Boltzmann equation in the hybrid HSE06 predicts that Cu2MoO5 (C2/m) (temperature: 300) has a mean relative phonon linewidth at 300 K (BTE, HSE06) of 6.30 %.
Boltzmann equation in the hybrid HSE06 predicts that TlCuO (C2/c) (temperature: 300) (remark: relaxed again to a b axis 13% longer than its try's) has a mean relative phonon linewidth at 300 K (BTE, HSE06) of 12.70 %.
Boltzmann equation in the hybrid HSE06 predicts that ferrous oxide (C2/c) (temperature: 300) has a mean relative phonon linewidth at 300 K (BTE, HSE06) of 4.10 % and a relative coherence contribution to the lattice thermal conductivity at 300 K (BTE, HSE06) of 4.42 %.